ErGaO3 (P63cm) / r2SCAN / volume of the unit cell 359.7 Å³ / number of atoms in the cell 30
cubic Mg₆TiO₈ (Fm3̄m) / LDA / unit cell volume 579.0 Å³ / number of formula units Z 4
Co2IrP3I5F9 (C2) / r2SCAN / volume of the conventional unit cell (Z = 4) 2096 Å³
NbNiCo4 (F-43m) / HSEsol / unit cell volume 286.1 Å³ / number of formula units Z 4 / volume per atom 11.92 Å³